Within DFT (r2SCAN), the GaN (10-10)–RhTe2 interface is found to have an interfacial energy per unit area (γ_int) of 1.62 J/m^2.